Simulation summary

## tetragonal LaY3Ag4 (P4/mmm)
r²SCAN results
unscreened plasma energy of free electrons: 4.44 eV
least unscreened plasma energy over polarisations: 4.39 eV
lowest plasmon: 11.30 eV
plasmonic quality −ε1/ε2 at 633 nm: 0.50
sunlight absorbed by an opaque piece: 40 %
daylight through a 10 nm film: 49 %